DFT results

[r²SCAN] tetragonal CZGeSe (Cu2ZnGeSe4) (I-4): high-frequency dielectric constant = 11.8, ε_ionic = 2.24, index of refraction = 3.44, optical birefringence = 0.048, sub-gap reflectivity R = 0.302, electronic part of the polarisability (α_el) = 32.6 Å³ per formula unit
[r²SCAN] tetragonal Sr2HfO4 (P42/ncm): high-frequency dielectric constant = 3.76, ε_ionic = 16.3, index of refraction = 1.94, optical birefringence = 0.001, sub-gap reflectivity R = 0.102, electronic part of the polarisability (α_el) = 12.2 Å³ per formula unit